r2SCAN+U run on NaCaMoF₆ in #163 finished: 4d orbital population per Mo atom (occupied states) = 3.9, occupied Mo 4d band center relative to the valence band maximum = -2.32 eV, 2p orbital population per F atom (occupied states) = 5.7, occupied F 2p band center relative to the valence band maximum = -4.05 eV